| Crystal | Symmetry | Theory | Remark | Result |
|---|---|---|---|---|
| tetragonal YLa2Al | P4mm | DFT-LDA | doubtful: it relaxed to a cell whose proportions differ from the given one's by over 8% | density of states within about 0.2 eV of the Fermi energy 1.026 states/eV per atom; mean carrier speed at the Fermi energy 2.917 10⁵ m/s |
| tetragonal Al3B2Sb5 | I-4m2 | SCAN | - | calculated bandgap energy 0.34 eV |